Calculated properties

We ran r2SCAN+rVV10 on KPdI4 (Pmmm) and found that its theoretical density is 4.21 g/cm3, its energy relative to competing phases is 161 meV/atom, its cohesive energy of the solid is 2.41 eV atom⁻¹ and its DOS(E_F) is 0.36 per eV per atom. We ran DFT-r2SCAN on P4N3Cl11 (P1) and found that its theoretical density is 1.83 g/cm3, its energy relative to competing phases is 23 meV/atom and its cohesive energy of the solid is 3.06 eV atom⁻¹.